First-principles data

r²SCAN predicts that Rh6Ga5Al (Immm, orthorhombic) has a cell volume of 323.3 Å³ and a number of formula units Z of 2.
r²SCAN gives HfAuAl (P-6m2) a cell volume (Z = 2) of 109.3 Å³.
optB86b-vdW predicts that Cu5InTe (P4/mmm, tetragonal) has a cell volume of 112.2 Å³ and a number of atoms in the cell of 7.
r²SCAN+D3(BJ)-ATM predicts that Hf2In2N (R-3m, rhombohedral) has a cell volume (hexagonal axes) of 277.1 Å³ and a number of formula units Z of 3.
PBEsol gives B2 ScAg (Pm-3m) a cell volume of 38.73 Å³ and a number of formula units Z of 1.
LDA gives Y2Fe2CSi2 (C2/m, monoclinic) a cell volume (14 atoms) of 203.7 Å³.
PBE gives Ti2PtZn (P4/mmm, tetragonal) a cell volume of 63.04 Å³, a number of formula units Z of 1 and a volume per atom of 15.76 Å³.
LDA predicts that MgLaCu2 (R-3m, rhombohedral) has a cell volume (hexagonal axes, 12 atoms) of 231.9 Å³ and a volume per atom of 19.33 Å³.
SevenNet-l3i5 (machine-learned potential) predicts that Rb2PbSe2O8 (R-3m) has a cell volume (hexagonal axes, 39 atoms) of 677.5 Å³ and a volume per atom of 17.37 Å³.
r²SCAN+D3(BJ)-ATM gives Mg3Cd2ZnTe6 (P3m1, trigonal) a cell volume (12 atoms) of 395.2 Å³.
r²SCAN predicts that Al5C3N (P63mc) has a cell volume of 202.6 Å³ and a number of formula units Z of 2.
r²SCAN+rVV10 predicts that β-InCl has a cell volume of 244.6 Å³ and a number of atoms in the cell of 8.
r²SCAN+U predicts that tokyoite (Ba2MnV2O8(OH)) has a cell volume of 410.7 Å³ and a number of formula units Z of 2.
r²SCAN+rVV10 gives Ru3Bi5 (P21/m) a cell volume of 2099 Å³ and a number of atoms in the cell of 80.
r²SCAN gives Na3BaCa2Sb2Bi (Amm2, orthorhombic) a cell volume of 567.1 Å³ and a number of atoms in the cell of 18.
r²SCAN+U gives NiAlF5 (Immm, orthorhombic) a cell volume (14 atoms) of 158.8 Å³.
PBEsol gives Al2Sc5N7 (I-4m2, tetragonal) a cell volume (28 atoms) of 367.0 Å³.
PBE+D3(BJ) predicts that Ga3InN4 (P3m1, trigonal) has a cell volume (8 atoms) of 100.4 Å³.
r²SCAN predicts that ErMo2O7 (I4/mmm, tetragonal) has a cell volume (20 atoms) of 242.2 Å³ and a volume per atom of 12.11 Å³.
r²SCAN predicts that Lu2RuAl (Fm-3m, cubic) has a cell volume of 316.8 Å³, a number of formula units Z of 4 and a volume per atom of 19.80 Å³.
MACE-MPA-0 (machine-learned potential) gives wurtzite ZnSe (P63mc, hexagonal) a cell volume (Z = 2) of 95.23 Å³.
HSE06 predicts that YAl3C3 (P63/mmc, hexagonal) has a cell volume (Z = 2) of 174.0 Å³.
vdW-DF3-opt2 predicts that ZrCuIn (P63mc) has a cell volume of 112.3 Å³ and a number of formula units Z of 2.
HSEsol gives Ca7Zn16SiSb16 (C2/m, monoclinic) a cell volume (Z = 2) of 1954 Å³.